First-principles data

BaCoC2O6 (R-3m), spins ferromagnetic by v2-sregTM -> density of states within about 0.4 eV of the Fermi level 0.265 states/eV per atom, spin polarisation near the Fermi level -100 %, largest spin moment on one atom 2.648 μB
monoclinic Mg₃P₂O₈ (011)/ferroelectric orthorhombic zirconia (210) heterointerface by r2SCAN+rVV10 with HSE06 band edges -> valence offset (film less substrate) -1.57 eV, conduction offset (film less substrate) 0.170 eV